Task: estimate the r2SCAN + SOC result for CB electrons in Cu₂HgSnTe₂S₂ (C2) (remark: The undoped crystal's own electrons and holes change the coefficient by 10 μV/K or more up to 10¹⁸ per cm³ at 300 K, up to 10¹⁹ at 600 K and up to 10²⁰ at 900 K, and the second set's often at heavier doping and lower temperature too. Those values hang on the gap, and on giving electrons and holes the same relaxation time. r2SCAN usually makes a gap too narrow. HSE06 gives these bands a gap of 0.51 eV).
Answer: Seebeck coefficient at 600 K (doping 1e+18 per cm³) -108 μV/K, Seebeck coefficient at 600 K (doping 1e+19 per cm³) -148 μV/K and Seebeck coefficient at 600 K (doping 1e+20 per cm³) -103 μV/K

Task: estimate the HSE06 + SOC result for hole transport in magnesium indium selenide (MgIn₂Se₄) (R3̄m).
Answer: Seebeck coefficient at 600 K (doping 1e+18 per cm³) 664 μV/K, Seebeck coefficient at 600 K (doping 1e+19 per cm³) 466 μV/K, Seebeck coefficient at 600 K (doping 1e+20 per cm³) 280 μV/K and Seebeck coefficient at 600 K (doping 1e+21 per cm³) 135 μV/K